DFT results

Q: What does r²SCAN+U+rVV10 give for SnVO2 in P-1?
A: The calculated density is 5.47 g/cm³ and the energy relative to competing phases is 94 meV atom⁻¹.

Task: estimate the r2SCAN result for Sn-119 Moessbauer spectrometry of monoclinic Ag4Au3Sn2 in C2/m.
Answer: δ(Sn) relative to CaSnO3 or SnO2 2.31 mm/s, Mössbauer quadrupole splitting of tin 0.61 mm/s, tin electric field gradient (Vzz) -6.68 ×10²¹ V/m² and EFG asymmetry parameter η at the Sn site 0.78

Q: What does r2SCAN give for double perovskite Ca3ReO6?
A: The E_hull is 6 meV atom⁻¹, the cohesive energy is 5.84 eV per atom, the calculated density is 5.23 g/cm³ and the formation energy E_f calculated with spin–orbit coupling (SOC) is -2.750 eV per atom.

Task: estimate the DD-RSH-CAM result for N vacancy in GaAl3N4 in Pm (site 1a at 0.88 0 0.34) (remark: further charges may be stable).
Answer: transition level ε(0/−1) measured from the VBM 5.00 eV and transition level ε(0/−1) measured down from the CBM 0.70 eV

Task: estimate the r2SCAN result for hexagonal LiBC in P63/mmc (temperature: 600 K).
Answer: upper cut-off frequency enclosing 50% of the integrated spectral thermal conductivity κ(ω) for 100 nm grains 528 cm⁻¹ and upper cut-off frequency enclosing 90% of the integrated spectral thermal conductivity κ(ω) for 100 nm grains 915 cm⁻¹

Q: What does r2SCAN give for a (11-22)-oriented surface of hexagonal Hf5Si3N in P63/mcm (outermost layer Si, subsurface 2 Hf)?
A: The γ_surf is 2.02 J m⁻².

Task: estimate the PET-MAD-S 1.6 (machine-learned potential) result for tetragonal CaAuSi3 in I4mm.
Answer: lowest optical-branch frequency at the BZ center (negative for an imaginary mode) 102.7 cm⁻¹

Task: estimate the r2SCAN result for tetragonal Mg2Pt5Cu in I4/mmm.
Answer: enthalpy of formation -0.60 eV per atom